ordered Hg0.5Cd0.5Te (Cm, monoclinic) by r2SCAN+rVV10 and r2SCAN (remark: signs depend on the cell's orientation) -> piezoelectric charge coefficient d11 2.2 pC/N, piezoelectric charge coefficient d12 -1.3 pC/N, piezoelectric charge coefficient d13 -0.9 pC/N, piezoelectric charge coefficient d15 2.3 pC/N, piezoelectric charge coefficient d24 -4.4 pC/N, piezoelectric charge coefficient d26 -2.5 pC/N
PPt2Te2 (P63/mmc, hexagonal) by r2SCAN+rVV10 -> relaxation strain of the exfoliated layer -2.6 %, bulk layer spacing d 8.15 Å, shortest interatomic distance between layers 3.51 Å
tantalum antimonide Ta4Sb (I4/m, tetragonal) by r2SCAN -> bare plasma frequency ωpl 3.03 eV, root mean square (RMS) electron velocity on the Fermi surface 3.29 ×10⁵ m/s, product of resistivity and mean free path 18.7 ×10⁻¹⁶ Ω m², smallest principal plasma frequency 2.24 eV, maximum plasma frequency 4.19 eV, resistivity × MFP along the best axis 9.90 ×10⁻¹⁶ Ω m²
lithium rhenium chloride LiReCl6 (C2/m, monoclinic) by LDA -> D(E) averaged from about 0.2 eV below to about 0.2 eV above EF 0.550 states/eV per atom, spin polarisation in the vicinity of the Fermi level 93.86 %, largest local magnetic moment (spin contribution) 1.483 Bohr magnetons